Calculated properties

compound; space group; theory; result
AgPd2Pt5; Amm2; DFT-PBEsol; "volume of the conventional unit cell 241.7 Å³; number of atoms in the cell 16; volume per atom 15.10 Å³"
BaSr2ZnSi2O8; P-3m1; PET-OMat-S+D3(BJ) (machine-learned potential); "volume of the conventional unit cell 186.9 Å³; number of atoms in the cell 14"
RhAsSe; P213; r2SCAN+D3(BJ); volume of the conventional unit cell (12 atoms) 209.5 Å³
Ti3Rh; Cmcm; DFT (LDA); "volume of the conventional unit cell 235.4 Å³; number of atoms in the cell 16"
Bi(CN2)F; Pmmm; hybrid DFT (HSE06); "volume of the conventional unit cell 94.70 Å³; number of formula units Z 1"
ordered Ba0.5Sr0.25Ca0.25Te; I4/mmm; r2SCAN+D3(BJ); "volume of the conventional unit cell 627.2 Å³; number of atoms in the cell 16; volume per atom 39.20 Å³"
Sn2SiGeO8; Imm2; DFT-PBEsol; "volume of the conventional unit cell 250.3 Å³; number of formula units Z 2"
YCuTe2; P2/m; DFT (r2SCAN); "volume of the conventional unit cell 224.3 Å³; number of formula units Z 2; volume per atom 28.04 Å³"